| formula | space group | functional | result |
|---|---|---|---|
| Ba2 O8 P2 Zn1 | C2/m | r2SCAN with spin–orbit coupling | valence spin splitting 0.00 meV; valence spin splitting coefficient α 0.00 eV Å; conduction spin splitting 0.00 meV; conduction spin splitting coefficient α 0.00 eV Å |
| Ge1 Li2 Mg1 Te4 | I4̄ | HSE06, of the electrons alone, at long wavelengths | birefringence 0.091; refractive index 2.408 |